| compound | symmetry | case | theory | remark | room-temperature resistivity [μΩ-cm] | lab value |
|---|---|---|---|---|---|---|
| ScNi2Ga | Fm-3m | - | DFT-r2SCAN | - | 20.0 | - |
| rhombohedral Ca2N (calcium subnitride) | R-3m | - | DFT-PBEsol | - | 11.0 | - |
| NbNiGe | P4/nmm | on the lattice of ZrNiGe | DFT-PBEsol | - | 63.1 | - |
| orthorhombic AlPd2Sr | Pmmn | - | DFT-r2SCAN | - | 11.0 | - |
| cubic GaSc2Mg | Fm-3m | - | DFT-r2SCAN | - | 26.8 | - |
| YAuAl3 | I4mm | - | PBEsol with spin–orbit coupling | - | 18.0 | - |
| tetragonal Ag2Cu4La | I4/mmm | - | DFT-r2SCAN | - | 53.5 | - |
| full-Heusler Ni2HfSn | Fm-3m | - | DFT-r2SCAN | - | 38.0 | - |
| TiPdP | P-62m | - | DFT-r2SCAN | doubtful | 154.2 | - |
| Ta3Si4 | I4/mmm | - | DFT-PBEsol | - | 15.1 | - |
| tetragonal GaIr2Mo | P4/mmm | - | DFT-PBEsol | - | 11.3 | - |
| orthorhombic AlCa2Si | Amm2 | on the lattice of Ca2GaSi | DFT-PBEsol | - | 37.2 | - |
| trigonal V3Ti3C4Si2 | P3m1 | on the lattice of Ti3Ta3C4Si2 | DFT-PBEsol | - | 36.3 | - |
| tetragonal Al2TiSi | I4/mmm | - | DFT-PBEsol | - | 30.1 | - |
| cubic TaO (tantalum(II) oxide) | Pm-3m | - | DFT-r2SCAN | - | 20.0 | - |
| orthorhombic RhHfSi2 | Pmn21 | on the lattice of HfNiSi2 | DFT-PBEsol | - | 53.6 | - |
| TaNi6In | P4/mmm | - | DFT-r2SCAN | - | 13.5 | - |
| tetragonal AlZr2Sc | P4/mmm | - | DFT-PBEsol | - | 44.7 | - |
| MgZrNi4 | F-43m | - | DFT-PBEsol | - | 24.6 | - |
| Ti3B4 | Immm | - | DFT-r2SCAN | - | 13.0 | - |
| TiZrSb | I4mm | - | DFT-r2SCAN | - | 55.5 | - |
| cubic Nb (niobium metal) | Im-3m | - | DFT-r2SCAN | - | 19.0 | resistivity 12.5 μΩ cm (bcc, 273 K) |
| orthorhombic TaHf3N4 | Pmm2 | +2.25% uniaxial strain along [100] | DFT-r2SCAN | - | 25.7 | - |
| trigonal Ag3O | P-31m | - | DFT-r2SCAN | - | 56.0 | - |
| rhombohedral Ge5Te6 | R-3m | - | PBEsol with spin–orbit coupling | - | 60.0 | - |
| CaIrSi3 | I4mm | - | DFT-r2SCAN | - | 33.1 | - |
| hexagonal Zr5Hf | P6/mmm | - | PBEsol with spin–orbit coupling | - | 37.0 | - |
| orthorhombic Al3Pd5 | Pbam | - | DFT-r2SCAN | - | 22.0 | - |
| tetragonal GaZn2Sc | P4/mmm | - | DFT-r2SCAN | - | 16.2 | - |
| rhombohedral Zr2B | R-3m | - | DFT-r2SCAN | - | 42.0 | - |
| tetragonal W7Ta | P4/mmm | - | DFT-PBEsol | - | 5.1 | - |
| rhombohedral Sc2SiTe | R-3m | - | PBEsol with spin–orbit coupling | - | 19.0 | - |